With r2SCAN, we obtain for MgZn2WO6 (R3) an electron effective mass m_n* (density of states) of 4.3 m_e, a CB effective density of states at 300 K of 2.3e+20 per cm³, a CB1–CB2 separation of 0.31 eV, a hole effective mass of 2.5 m_e, a density-of-states mass m_d* for holes of 4.1 m_e and a VB effective density of states at 300 K of 2.1e+20 per cm³. With r2SCAN, we obtain for Cs2K4Zn2O5 (C2/m) an electron effective mass m_n* (density of states) of 0.45 m_e, a CB effective density of states at 300 K of 7.5e+18 per cm³, a CB1–CB2 separation of 1.55 eV, a hole effective mass of 32 m_e, a density-of-states mass m_d* for holes of 22 m_e and a VB effective density of states at 300 K of 2.6e+21 per cm³. With r²SCAN+rVV10, we obtain for Li3PuCl7 (Cm) an electron effective mass m_n* (density of states) of 13 m_e, a CB effective density of states at 300 K of 1.2e+21 per cm³, an energy difference from the first conduction band to the next with the same spin of 0.05 eV, a ΔE from CBM to opposite-spin CBM of 1.05 eV, a hole effective mass of 1.8 m_e and a density-of-states mass m_d* for holes of 1.4 m_e. With r2SCAN, we obtain for beta-boron suboxide an electron effective mass m_n* (density of states) of 0.35 m_e, a CB effective density of states at 300 K of 5.2e+18 per cm³, a CB1–CB2 separation of 1.73 eV, a hole effective mass of 0.59 m_e, a density-of-states mass m_d* for holes of 0.97 m_e and a VB effective density of states at 300 K of 2.4e+19 per cm³. With r²SCAN+U, we obtain for Sr2CoNpO6 (P21/c) an electron effective mass m_n* (density of states) of 6.9 m_e, a CB effective density of states at 300 K of 4.5e+20 per cm³, an energy difference from the first conduction band to the next with the same spin of 0.00 eV, a ΔE from CBM to opposite-spin CBM of 0.05 eV, a hole effective mass of 8.8 m_e and a density-of-states mass m_d* for holes of 8.5 m_e. Calculations on Rb2TlAlF6 (Fm-3m) with r2SCAN yield an electron effective mass m_n* (density of states) of 4.8 m_e, a CB effective density of states at 300 K of 2.7e+20 per cm³, a CB1–CB2 separation of 0.63 eV, a hole effective mass of 4.3 m_e, a density-of-states mass m_d* for holes of 15 m_e and a VB effective density of states at 300 K of 1.4e+21 per cm³. With r2SCAN, we obtain for Tl2Re3S6 (C2/c) an electron effective mass m_n* (density of states) of 2.6 m_e, a CB effective density of states at 300 K of 1.1e+20 per cm³, a CB1–CB2 separation of 0.04 eV, a hole effective mass of 0.85 m_e, a density-of-states mass m_d* for holes of 0.82 m_e and a VB effective density of states at 300 K of 1.9e+19 per cm³. Calculations on vanadium dioxyfluoride (Cc) with r2SCAN yield an electron effective mass m_n* (density of states) of 3.8 m_e, a CB effective density of states at 300 K of 1.8e+20 per cm³, a CB1–CB2 separation of 1.06 eV, a hole effective mass of 3.3 m_e, a density-of-states mass m_d* for holes of 5.7 m_e and a VB effective density of states at 300 K of 3.4e+20 per cm³. Calculations on FrKMnBr4 (P21/m) with r²SCAN+U+rVV10 yield an electron effective mass m_n* (density of states) of 0.38 m_e, a CB effective density of states at 300 K of 5.9e+18 per cm³, an energy difference from the first conduction band to the next with the same spin of 0.29 eV, a hole effective mass of 1.4 m_e, a density-of-states mass m_d* for holes of 3.8 m_e and a VB effective density of states at 300 K of 1.9e+20 per cm³. Calculations on BaGeF6 (R-3) with r2SCAN yield an electron effective mass m_n* (density of states) of 0.62 m_e, a CB effective density of states at 300 K of 1.2e+19 per cm³, a CB1–CB2 separation of 3.17 eV, a hole effective mass of 5.9 m_e, a density-of-states mass m_d* for holes of 6.2 m_e and a VB effective density of states at 300 K of 3.8e+20 per cm³. Calculations on Cs2AgCuBr4 (Fddd) with r²SCAN+rVV10 yield an electron effective mass m_n* (density of states) of 0.36 m_e, a CB effective density of states at 300 K of 5.3e+18 per cm³, a CB1–CB2 separation of 0.84 eV, a hole effective mass of 19 m_e, a density-of-states mass m_d* for holes of 16 m_e and a VB effective density of states at 300 K of 1.6e+21 per cm³. With r²SCAN+rVV10, we obtain for CsHoS2 (P63/mmc) an electron effective mass m_n* (density of states) of 1.1 m_e, a CB effective density of states at 300 K of 3e+19 per cm³, a CB1–CB2 separation of 0.35 eV, a hole effective mass of 1.2 m_e, a density-of-states mass m_d* for holes of 3.6 m_e and a VB effective density of states at 300 K of 1.7e+20 per cm³. With r2SCAN, we obtain for Li3Ag5F8 (R-3m) an electron effective mass m_n* (density of states) of 0.60 m_e, a CB effective density of states at 300 K of 1.2e+19 per cm³, a CB1–CB2 separation of 3.62 eV, a hole effective mass of 1.6 m_e, a density-of-states mass m_d* for holes of 8.6 m_e and a VB effective density of states at 300 K of 6.4e+20 per cm³. Calculations on CaVP4O12 (C2/c) with r²SCAN+U yield an electron effective mass m_n* (density of states) of 0.34 m_e, a CB effective density of states at 300 K of 4.9e+18 per cm³, an energy difference from the first conduction band to the next with the same spin of 0.47 eV, a ΔE from CBM to opposite-spin CBM of 0.11 eV, a hole effective mass of 9.6 m_e and a density-of-states mass m_d* for holes of 7.0 m_e. With r2SCAN, we obtain for CdAsP (I212121) an electron effective mass m_n* (density of states) of 0.38 m_e, a CB effective density of states at 300 K of 6e+18 per cm³, a CB1–CB2 separation of 2.15 eV, a hole effective mass of 0.57 m_e, a density-of-states mass m_d* for holes of 1.0 m_e and a VB effective density of states at 300 K of 2.6e+19 per cm³. Calculations on Eu(OH)2Cl (P21/m) with r2SCAN yield an electron effective mass m_n* (density of states) of 13 m_e, a CB effective density of states at 300 K of 1.1e+21 per cm³, an energy difference from the first conduction band to the next with the same spin of 0.06 eV, a ΔE from CBM to opposite-spin CBM of 3.95 eV, a hole effective mass of 2.7 m_e and a density-of-states mass m_d* for holes of 3.3 m_e. Calculations on Pd2AuBr6 (C2/m) with r²SCAN+rVV10 yield an electron effective mass m_n* (density of states) of 1.5 m_e, a CB effective density of states at 300 K of 4.7e+19 per cm³, an energy difference from the first conduction band to the next with the same spin of 0.08 eV, a hole effective mass of 3.5 m_e, a density-of-states mass m_d* for holes of 4.0 m_e and a VB effective density of states at 300 K of 2e+20 per cm³. With r2SCAN, we obtain for Ba3CaCuSi6O17 (Ama2) an electron effective mass m_n* (density of states) of 9.5 m_e, a CB effective density of states at 300 K of 7.4e+20 per cm³, an energy difference from the first conduction band to the next with the same spin of 0.00 eV, a ΔE from CBM to opposite-spin CBM of 2.16 eV, a hole effective mass of 17 m_e and a density-of-states mass m_d* for holes of 9.1 m_e. Calculations on Rb2K2ZnBi2 (R-3m) with r²SCAN+rVV10 yield an electron effective mass m_n* (density of states) of 0.21 m_e, a CB effective density of states at 300 K of 2.4e+18 per cm³, a CB1–CB2 separation of 1.68 eV, a hole effective mass of 2.3 m_e, a density-of-states mass m_d* for holes of 6.1 m_e and a VB effective density of states at 300 K of 3.8e+20 per cm³. Calculations on C30H18N6 (P-1) with r²SCAN+rVV10 yield an electron effective mass m_n* (density of states) of 11 m_e, a CB effective density of states at 300 K of 9.5e+20 per cm³, a CB1–CB2 separation of 0.91 eV, a hole effective mass of 6.7 m_e, a density-of-states mass m_d* for holes of 6.2 m_e and a VB effective density of states at 300 K of 3.9e+20 per cm³. Calculations on PbSn2GeTe4 (P2/m) with r²SCAN+rVV10 yield an electron effective mass m_n* (density of states) of 0.45 m_e, a CB effective density of states at 300 K of 7.6e+18 per cm³, a CB1–CB2 separation of 0.00 eV, a hole effective mass of 0.059 m_e, a density-of-states mass m_d* for holes of 0.063 m_e and a VB effective density of states at 300 K of 3.9e+17 per cm³. With r2SCAN, we obtain for BeSiAsP (Cc) an electron effective mass m_n* (density of states) of 1.2 m_e, a CB effective density of states at 300 K of 3.3e+19 per cm³, a CB1–CB2 separation of 0.00 eV, a hole effective mass of 0.41 m_e, a density-of-states mass m_d* for holes of 0.90 m_e and a VB effective density of states at 300 K of 2.1e+19 per cm³. Calculations on C26H26O8 (P-1) with r²SCAN+rVV10 yield an electron effective mass m_n* (density of states) of 6.0 m_e, a CB effective density of states at 300 K of 3.7e+20 per cm³, a CB1–CB2 separation of 0.44 eV, a hole effective mass of 26 m_e, a density-of-states mass m_d* for holes of 11 m_e and a VB effective density of states at 300 K of 9.3e+20 per cm³. With r²SCAN+rVV10, we obtain for K2Cd3Br8 (C2/m) an electron effective mass m_n* (density of states) of 0.38 m_e, a CB effective density of states at 300 K of 5.9e+18 per cm³, a CB1–CB2 separation of 0.95 eV, a hole effective mass of 5.9 m_e, a density-of-states mass m_d* for holes of 12 m_e and a VB effective density of states at 300 K of 1e+21 per cm³. With r2SCAN, we obtain for RbNdSi(CN2)4 (I-4) an electron effective mass m_n* (density of states) of 4.9 m_e, a CB effective density of states at 300 K of 2.7e+20 per cm³, a CB1–CB2 separation of 0.46 eV, a hole effective mass of 4.2 m_e, a density-of-states mass m_d* for holes of 6.3 m_e and a VB effective density of states at 300 K of 4e+20 per cm³. Calculations on C12H9ClFNO3 (P-1) with r²SCAN+rVV10 yield an electron effective mass m_n* (density of states) of 3.5 m_e, a CB effective density of states at 300 K of 1.6e+20 per cm³, a CB1–CB2 separation of 0.41 eV, a hole effective mass of 15 m_e, a density-of-states mass m_d* for holes of 13 m_e and a VB effective density of states at 300 K of 1.2e+21 per cm³. With r2SCAN, we obtain for Fr2Be3S4 (Ibam) an electron effective mass m_n* (density of states) of 0.48 m_e, a CB effective density of states at 300 K of 8.4e+18 per cm³, a CB1–CB2 separation of 0.56 eV, a hole effective mass of 2.6 m_e, a density-of-states mass m_d* for holes of 2.9 m_e and a VB effective density of states at 300 K of 1.2e+20 per cm³. Calculations on C21H17NO (P21) with r²SCAN+rVV10 yield an electron effective mass m_n* (density of states) of 7.7 m_e, a CB effective density of states at 300 K of 5.3e+20 per cm³, a CB1–CB2 separation of 0.00 eV, a hole effective mass of 5.2 m_e, a density-of-states mass m_d* for holes of 3.5 m_e and a VB effective density of states at 300 K of 1.7e+20 per cm³. Calculations on strontium hexafluorozirconate (Cmme) with r2SCAN yield an electron effective mass m_n* (density of states) of 10 m_e, a CB effective density of states at 300 K of 8.4e+20 per cm³, a CB1–CB2 separation of 0.05 eV, a hole effective mass of 3.9 m_e, a density-of-states mass m_d* for holes of 4.5 m_e and a VB effective density of states at 300 K of 2.4e+20 per cm³. With r²SCAN+rVV10, we obtain for RbLuGeS3 (P21/m) an electron effective mass m_n* (density of states) of 1.9 m_e, a CB effective density of states at 300 K of 6.6e+19 per cm³, a CB1–CB2 separation of 0.80 eV, a hole effective mass of 0.99 m_e, a density-of-states mass m_d* for holes of 3.8 m_e and a VB effective density of states at 300 K of 1.9e+20 per cm³. With r²SCAN+rVV10, we obtain for Cu3Ga3Te4Se2 (C2) an electron effective mass m_n* (density of states) of 0.084 m_e, a CB effective density of states at 300 K of 6.1e+17 per cm³, a CB1–CB2 separation of 0.72 eV, a hole effective mass of 0.53 m_e, a density-of-states mass m_d* for holes of 0.86 m_e and a VB effective density of states at 300 K of 2e+19 per cm³. Calculations on SrAcAl3O7 (Cmm2) with r2SCAN yield an electron effective mass m_n* (density of states) of 0.42 m_e, a CB effective density of states at 300 K of 6.7e+18 per cm³, a CB1–CB2 separation of 1.38 eV, a hole effective mass of 5.6 m_e, a density-of-states mass m_d* for holes of 6.4 m_e and a VB effective density of states at 300 K of 4.1e+20 per cm³.